* tetragonal CuGa3As2Te2 in #115, (001) facet: the study of adsorption in HSE06+D4 (starting from r2SCAN's structures) adsorption energy of C by HSE06+D4 4.44 eV